First-principles data

* monoclinic MgPS2Se [C2/m], F on the S site: r2SCAN+rVV10 with HSE06 band edges (0/+) CTL above the VBM 0.84 eV, donor ionization energy (0/+) 2.61 eV, acceptor ionization energy (−/0) 1.24 eV, (−/0) CTL below the CBM 2.21 eV
* monoclinic C2H9BKN [P21/c], N vacancy: r2SCAN+rVV10 with HSE06 band edges (0/+) CTL above the VBM 1.43 eV, donor ionization energy (0/+) 3.59 eV, acceptor ionization energy (−/0) 3.29 eV, (−/0) CTL below the CBM 1.73 eV
* anatase titanium(IV) oxide [I41/amd], complex formed by N on the O site and N on the O site: hybrid DFT (HSE06) (remark: N_O–N_O(+8) has rearranged away from the named sites; N_O–N_O(+8) may not be converged; N_O–N_O(+6) may not be converged; a level of N_O–N_O may be missing) (6+/8+) CTL above the VBM 0.80 eV, (6+/8+) CTL below the CBM 2.84 eV
* monoclinic P2S6Sr2 [P21/c], P vacancy: r2SCAN with HSE06 band edges (remark: further charges may be stable) (−/+) CTL above the VBM 2.23 eV, (−/+) CTL below the CBM 2.04 eV
* tetragonal tritin tetraoxide [P42/mbc], O vacancy, site 8g at 0.33 0.83 0.25: DD-RSH-CAM (+/2+) CTL above the VBM 0.88 eV, (+/2+) CTL below the CBM 2.03 eV, (0/+) CTL above the VBM 1.09 eV, donor ionization energy (0/+) 1.82 eV, acceptor ionization energy (−/0) 2.34 eV, (−/0) CTL below the CBM 0.58 eV
* hexagonal yttrium orthoscandate [P63cm], Zr on the Y site, site 2a at 0 0 0: hybrid DFT (HSE06) (remark: further charges may be stable) (0/+) CTL above the VBM 4.54 eV, donor ionization energy (0/+) 0.34 eV
* cubic yttrium(III) oxide, Y vacancy: hybrid DFT (HSE06) (3−/0) CTL above the VBM 1.79 eV, (3−/0) CTL below the CBM 3.87 eV
* rhombohedral Ba3O9Sc4 [R-3m], Ba vacancy, site 6c at 0 0 0.42: hybrid DFT (HSE06) (remark: further charges may be stable) (0/2+) CTL above the VBM 0.42 eV, (0/2+) CTL below the CBM 4.53 eV, (2−/0) CTL above the VBM 0.75 eV, (2−/0) CTL below the CBM 4.21 eV
* rhombohedral B2BaHfO6 [R-3c], Hf antisite on the Ba site: hybrid DFT (HSE06) (+/2+) CTL above the VBM 4.15 eV, (+/2+) CTL below the CBM 2.44 eV, (0/+) CTL above the VBM 4.68 eV, donor ionization energy (0/+) 1.91 eV, acceptor ionization energy (−/0) 5.27 eV, (−/0) CTL below the CBM 1.33 eV
* double perovskite Ba2InO6Sb, Sn on the In site: r2SCAN with HSE06 band edges (remark: Its formation energy is below zero at every Fermi level, so either the crystal takes up this defect in bulk, or a competing phase that would limit it isn't listed) (0/+) CTL above the VBM 2.61 eV, donor ionization energy (0/+) 0.01 eV
* monoclinic C9H7NO4Zn [C2/c], H vacancy, site 8f at 0.23 0.17 0.12: hybrid DFT (HSE06) (0/+) CTL above the VBM 2.76 eV, donor ionization energy (0/+) 1.94 eV, acceptor ionization energy (−/0) 3.22 eV, (−/0) CTL below the CBM 1.47 eV
* tetragonal Cu2GeMgTe4 [I-42m], N on the Te site: r2SCAN+rVV10 with HSE06 band edges acceptor ionization energy (−/0) 0.05 eV, (−/0) CTL below the CBM 0.83 eV